First-principles data

With r²SCAN, we obtain for a-Zr–Cu (62 at.% Zr and 38 at.% Cu) (remark: a learned potential made the glass) a specific electrical resistance at 300 K (Kubo-Greenwood) of 163 μΩ·cm.
With r²SCAN, we obtain for a-AlW (atomic ratio Al:W = 75:25) (remark: a learned potential made the glass; some cells are partly ordered) a specific electrical resistance at 300 K (Kubo-Greenwood) of 286 μΩ·cm.
With r²SCAN, we obtain for a-W–Zn (76 at.% W and 24 at.% Zn) (remark: a learned potential made the glass; some cells are partly ordered) a specific electrical resistance at 300 K (Kubo-Greenwood) of 168 μΩ·cm.